DFT results

Crystal	Symmetry	Theory	Result
Ba4Nb2TeO12	R3m	r2SCAN	n$_{o}$ 2.121; index of refraction for c-polarized light 2.002
HfZr$_{2}$Au$_{6}$	#12	r2SCAN	N(E$_{F}$) including spin-orbit coupling 0.44 per eV per atom